compound; symmetry; method; result
Pt8Te; I4/mmm; PBEsol; "cell volume 282.8 Å³; number of formula units Z 2"
Mg4Te3I2; #119; r2SCAN+rVV10; cell volume (Z = 2) 645.1 Å³